Formula, Symmetry, Theory, Closest Cu–Cu contact distance [Å], Minimum copper–zinc bond distance d_min [Å], Closest Zn–Zn contact distance [Å], Minimum calcium–zinc bond distance d_min [Å]
CaCu6Zn6, Immm, r2SCAN meta-GGA, 2.44, 2.49, 2.58, 2.98